Computed values

Calculations on TiIrSn$_{4}$ in P4/nbm, no. 125 (wavelength: 633, thickness: 10) with PBEsol yield a mean absorption of a small sphere in water from 400 to 700 nm of 8.6 μm² per μm³, a mean absorption of a small sphere in water from 700 to 1350 nm of 5.2 μm² per μm³ and a mean ε2 of the transitions between bands from 800 to 2500 nm of 38.5. Calculations on CaPd$_{2}$Al$_{2}$ in I4/mmm, no. 139 (wavelength: 633, thickness: 10) with PBEsol yield a mean absorption of a small sphere in water from 400 to 700 nm of 35.1 μm² per μm³, a mean absorption of a small sphere in water from 700 to 1350 nm of 2.2 μm² per μm³ and a mean ε2 of the transitions between bands from 800 to 2500 nm of 46.9.